Simulation summary

Within vdW-DF-C09, Al2 In2 P3 Sb1 (space group No. 25) (remark: doubtful: it includes the strain energy of another functional's geometry) is found to have an E_form of -0.26 eV/atom. Y5Pd2As (space group I4/mcm) was studied in DFT-r2SCAN, where its E_form equals -0.85 eV/atom. In2Ga2AlP5 (space group I-4m2) was studied in PET-OMAD-S (machine-learned potential), where its E_form equals -0.34 eV/atom. Within SCAN, K2CrCl2Br2 (space group I4/mmm) is found to have an E_form of -1.82 eV/atom. Within DFT-r2SCAN, Fe3 Ga2 Mn3 (space group No. 187) is found to have an E_form of -0.07 eV/atom. Cu5FeO8 (space group P-1) was studied in r2SCAN+U, where its E_form equals -0.82 eV/atom. Within DFT-PBEsol, Pb4 S1 Se1 Te2 (space group No. 74) (Imma order with 62% unlike pairs) is found to have an E_form of -0.41 eV/atom. Li3 O4 V1 (space group No. 31) was studied in r2SCAN+rVV10, where its E_form equals -2.58 eV/atom. Within DFT-r2SCAN, CaMg11Ag (space group C2/m) is found to have an E_form of -0.06 eV/atom. Within DFT-r2SCAN, Si1 Ti1 V2 (space group No. 40) is found to have an E_form of -0.46 eV/atom. Within r2SCAN+rVV10, Au1 Ba1 Se2 (space group No. 99) is found to have an E_form of -1.18 eV/atom. Au1 Ca1 Sc1 (space group No. 189) was studied in DFT-r2SCAN, where its E_form equals -0.41 eV/atom. CaZrN2 (space group R-3m) was studied in DFT-PBEsol, where its E_form equals -1.66 eV/atom. Ni6Ge2Si (space group P-62m) was studied in WC (remark: doubtful: it includes the strain energy of another functional's geometry), where its E_form equals -0.44 eV/atom. Ca1 O5 Te1 Zn1 (space group No. 15) was studied in DFT-r2SCAN, where its E_form equals -1.90 eV/atom. C1 F1 N2 Y1 (space group No. 11) was studied in DFT-r2SCAN, where its E_form equals -1.87 eV/atom. Au2 Ni3 Pd1 Ta2 (space group No. 72) (Ibam order with 50% unlike pairs) was studied in DFT-r2SCAN, where its E_form equals -0.17 eV/atom. Within DFT-r2SCAN, Al2 Y3 Zn1 (space group No. 123) is found to have an E_form of -0.43 eV/atom. Bi2 Fr1 In2 Na1 (space group No. 164) was studied in r2SCAN+rVV10, where its E_form equals -0.35 eV/atom. Ba3 Cu2 Mg2 P4 (space group No. 164) was studied in DFT (LDA), where its E_form equals -0.87 eV/atom. Co1 Cu1 F5 (space group No. 71) was studied in r2SCAN+U, where its E_form equals -1.93 eV/atom. Zr2TaSn (space group Cmcm) was studied in MACE-MPA-0 (machine-learned potential), where its E_form equals -0.25 eV/atom. cubic perovskite BaNbO3 (space group Pm-3m) was studied in DFT-r2SCAN, where its E_form equals -3.13 eV/atom. The random-alloy phase of ScNb0.1Ta0.9O4 (space group No. 13) was studied in DFT-r2SCAN, where its E_form equals -3.47 eV/atom.